Computed values

formula & space group & system & theory & remark & formation enthalpy [eV] \\
\hline
rock-salt ScSe & - & neutral Sc-site vacancy (V$_{Sc}$), Sc-rich & r²SCAN & - & 0.21 \\
In3GaP4 & P-43m & neutral P vacancy, P-rich & r²SCAN & - & 3.05 \\
Pd3 Rh1 & Pm$\bar{3}$m, cubic & neutral interstitial C (C$_{i}$), 32-atom cell, Pd-rich & HSE & doubtful: it includes the strain energy of another functional's geometry & 0.20 \\
S2 Te1 Zn3 & R3m, rhombohedral & neutral Te-site vacancy (V$_{Te}$), 24-atom cell, from the pure elements & HSE & doubtful: it includes the strain energy of another functional's geometry & 2.38 \\
Al1 Fe2 Ga1 & Pm$\bar{3}$m, cubic & neutral Fe on the Ga site (Fe$_{Ga}$) (site 2 of 2), 32-atom cell, from the pure elements & rMS-RPBEl & doubtful: it includes the strain energy of another functional's geometry & 0.23 \\
Ga1 In2 Mg5 & C2/m, monoclinic & neutral Mg self-interstitial (Mg$_{i}$), 32-atom cell, from the pure elements & GGA-PBEsol & - & 0.89 \\
Al1 As3 In5 Sb3 & Amm2, orthorhombic & neutral In-site vacancy (V$_{In}$) (5-fold site), 24-atom cell, from the pure elements & PBEsol+D3(BJ) & doubtful: it includes the strain energy of another functional's geometry & 0.94 \\
Al1 Ga7 P8 & Pm, monoclinic & neutral interstitial H (H$_{i}$), 32-atom cell, from the pure elements & r²SCAN+D3(BJ) & - & 2.03 \\
Ga7AlTe4Se4 & P3m1 & neutral Se-on-Ga antisite (site 6 of 7), 48-atom cell, from the pure elements & rVV10 & - & 2.03 \\
spinel CoRh$_{2}$O$_{4}$ & - & neutral Co-site vacancy (V$_{Co}$), Co-rich & r²SCAN+U & - & 2.66 \\
Na6 Se7 Sn2 & C2/c, monoclinic & neutral Se-site vacancy (V$_{Se}$), Se-rich & r²SCAN+rVV10 & - & 1.00 \\
Au2 Cs1 K3 Sb2 & Pm, monoclinic & neutral Cs-site vacancy (V$_{Cs}$), 32-atom cell, from the pure elements & r²SCAN & - & 1.51 \\